Computed values

formula, space group, functional, result
V10Si6C, P-31m, GGA-PBEsol, unit cell volume (17 atoms) 206.6 Å³
Sc4SbTe2S2, C2/m, PET-OMat-S (machine-learned potential), unit cell volume (Z = 2) 440.3 Å³
CaRhNiSi2, I-4m2, GGA-PBEsol, unit cell volume 155.7 Å³; number of atoms in the cell 10
Sc3IrRhCu, C2/m, GGA-PBEsol, volume of the conventional unit cell 391.2 Å³; number of formula units Z 4
Mn4GaAl, P-1, r²SCAN, volume of the conventional unit cell (6 atoms) 86.34 Å³
MoIrP, Pnma, r²SCAN, cell volume (12 atoms) 166.2 Å³; volume per atom 13.85 Å³
BaSrFe4P2As2, Amm2, GGA-PBEsol, cell volume V 347.3 Å³; number of formula units Z 2; volume per atom 17.36 Å³
Pt (platinum), R-3m, GGA-PBEsol, "volume of the unit cell (hexagonal axes, 9 atoms) 135.8 Å³"